Li2PbPH in Cmcm / WC / density of states within about 0.4 eV of the Fermi level 0.130 states/eV per atom
MnRu4Ge3 in I4/mmm / DFT-HSE06 / density of states within about 0.4 eV of the Fermi level 0.309 states/eV per atom / largest spin moment on one atom 4.091 μB